First-principles data

Sn3La5Se (P63/mcm, hexagonal)
functional: LDA
magnetic moment: 0.00 μB per atom

jimboite (manganese orthoborate)
functional: r2SCAN+U
magnetic moment: 0.00 μB per atom

MnTeO2 (R-3m, rhombohedral)
functional: r2SCAN+U
magnetic moment: 0.00 μB per atom

ordered In0.2Ga0.8Sb (R3m, rhombohedral)
functional: r2SCAN+rVV10
magnetic moment: 0.00 μB per atom